- SrCu(SeO3)2 [C2/c, #15], temperature: 600 K: r²SCAN frequency below which heat is carried in 100 nm grains (50%) 57 cm-1, frequency below which heat is carried in 100 nm grains (90%) 231 cm-1